- Sc<sub>2</sub>Cu<sub>2</sub>Zn<sub>3</sub> (001) surface [C2/m], outermost layer Zn, subsurface Sc: r²SCAN change in distance of the outermost Zn atoms from the slab midplane on relaxation -0.13 Å
- Rb<sub>2</sub>TeO<sub>2</sub>F<sub>4</sub> [I4/m]: r²SCAN softest optical mode frequency at q = 0 (negative if unstable) 60.11 cm^-1, orientationally averaged electronic relative permittivity ε<sub>r</sub>,∞ 2.115, zero-frequency electronic refractive index (directional average) 1.454, double refraction (n<sub>e</sub> − n<sub>o</sub>) 0.044
- InSc3O6 [Cm]: PBEsol softest optical mode frequency at q = 0 (negative if unstable) 69.06 cm^-1, orientationally averaged electronic relative permittivity ε<sub>r</sub>,∞ 4.641, zero-frequency electronic refractive index (directional average) 2.154
- RbPbIrH<sub>6</sub> [F-43m]: LDA softest optical mode frequency at q = 0 (negative if unstable) 46.71 cm^-1
- Zn<sub>2</sub>SiGeP<sub>3</sub>Sb [P1]: optPBE-vdW volume per atom 22.2 A^3/atom
- monoclinic H3Li2O3Rb [P21/m]: r²SCAN effective electron mass at 5° to the [101] direction 0.50 m_0, effective electron mass at 2° to the [10−1] direction 0.53 m_0, effective mass of electrons along the crystallographic b axis 0.55 m_0
- rock-salt SrO [Fm-3m], Na on Sr's site: r2SCAN with HSE06 band edges (remark: further charges may be stable) number of singly occupied orbitals in the 0 charge state 1, number of singly occupied orbitals in the -1 charge state 0.00
- Fe<sub>7</sub>Co [I4/mmm]: SevenNet-0 (machine-learned potential) (remark: without LO-TO splitting) maximum zone-center phonon frequency (no LO-TO splitting) 258 cm^-1
- Nowotny–Juza LiZnN(100) on a cubic BeS(100) substrate, lattice match 2: r2SCAN+rVV10 separation work 2.69 J m⁻², closest atomic contact across the interface 1.60 Å, interface dipole (ID) -1.39 eV
- MgHfZn<sub>6</sub> [Amm2]: r²SCAN unscreened intraband plasma energy 4.86 eV, minimum Drude plasma frequency over polarization directions 4.41 eV, lowest plasmon energy 13.33 eV, LSPR quality factor −ε′/ε″ (λ = 633 nm) 0.08, solar absorptance of an opaque sample 36 %, light transmittance τ<sub>v</sub> of a 10 nm layer 17 %
- Al2MoO6 [P42/mnm], holes: HSE06 with spin–orbit coupling maximum power factor per unit relaxation time (PF/τ) at room temperature 5.5 ×10¹⁰ W/(m K² s), maximum power factor per unit relaxation time (PF/τ) at 600 K 15 ×10¹⁰ W/(m K² s), maximum power factor per unit relaxation time (PF/τ) at 900 K 25 ×10¹⁰ W/(m K² s)
- Ba<sub>2</sub>LaIn<sub>2</sub>Bi<sub>4</sub> [C2/m]: r2SCAN+rVV10 absorptive part ε<sub>2</sub> of the interband dielectric function averaged from 800 to 2500 nm 12
- Cd<sub>2</sub>BeO<sub>3</sub> [Cmc2<sub>1</sub>]: r²SCAN (remark: signs depend on the cell's orientation) nonlinear optical coefficient d<sub>33</sub> 14.8 pm/V, nonlinear optical coefficient d<sub>31</sub> -5.68 pm/V, nonlinear optical coefficient d<sub>32</sub> -0.45 pm/V
- Th<sub>4</sub>PSe<sub>2</sub>S [P2/m]: r2SCAN+rVV10 DOS(E<sub>F</sub>) (with SOC) 0.57 per eV per atom
- BaCa<sub>2</sub>Pt<sub>9</sub> [R-3m]: r²SCAN absorptive part ε<sub>2</sub> of the interband dielectric function averaged from 800 to 2500 nm 46
- RbNa2LaBr6 [R3]: r2SCAN+rVV10 modulus of the lanthanum nuclear quadrupole coupling e²Qq/h 3.78 MHz, position of the highest-frequency peak in the lanthanum NQR spectrum 0.810 MHz
- cubic PrH<sub>2</sub>(110) on an orthorhombic AlGaN<sub>2</sub>(100) [wurtzite (11-20)] substrate, lattice match 2: r2SCAN+rVV10 closest atomic contact across the interface 1.77 Å, interface dipole (ID) -2.52 eV
- Bi<sub>5</sub>Fe<sub>2</sub>O<sub>12</sub> [C2/m]: r2SCAN+U shear modulus of elasticity 42 GPa, E-modulus 114 GPa
- Co<sub>2</sub>PdNi<sub>9</sub> [P4/mmm]: SevenNet-0 (machine-learned potential) volume per atom 11.2 A^3/atom
- Ge<sub>2</sub>Bi<sub>2</sub>S<sub>5</sub> [P-3m1]: r²SCAN harmonic mean of the directional hole effective masses 0.377 m_0
- YPd2Ga [R-3m]: r²SCAN hyperbolic spectral bandwidth Δ(ħω) 0.00 eV, absorptive part ε<sub>2</sub> of the interband dielectric function averaged from 800 to 2500 nm 14
- Tl<sub>3</sub>BS<sub>3</sub> [P2<sub>1</sub>/m], sulfur-site nitrogen, Wyckoff position 2e (0.33, 0.25, 0.57), at the chemical potential limit most favorable to the defect: r2SCAN with HSE06 band edges defect formation energy ΔH<sub>D</sub>,q (q = +1, E<sub>F</sub> = E<sub>V</sub>) 2.97 eV, defect formation energy ΔH<sub>D</sub>,q (q = 0, E<sub>F</sub> = E<sub>V</sub>) 3.49 eV, defect formation energy ΔH<sub>D</sub>,q (q = -1, E<sub>F</sub> = E<sub>V</sub>) 4.10 eV
- In<sub>3</sub>GaAl<sub>3</sub>N<sub>7</sub> [R3m]: HSE06 volume per atom 12.6 A^3/atom
- TaNbPt<sub>14</sub> [P4/mmm]: r²SCAN imaginary dielectric function ε<sub>2</sub> (interband only) at 0.5 eV 89, imaginary dielectric function ε<sub>2</sub> (interband only) at 0.75 eV 65, imaginary dielectric function ε<sub>2</sub> (interband only) at 1 eV 42, imaginary dielectric function ε<sub>2</sub> (interband only) at 1.25 eV 52, imaginary dielectric function ε<sub>2</sub> (interband only) at 1.5 eV 66, imaginary dielectric function ε<sub>2</sub> (interband only) at 2 eV 35